## Ga3AlPAs3 (Amm2)
r2SCAN meta-GGA results
cell volume V (16 atoms): 354.3 Å³
volume per atom: 22.14 Å³

## ScHfZr2N4 (P2/m)
r2SCAN meta-GGA results
cell volume V: 94.01 Å³
number of atoms in the cell: 8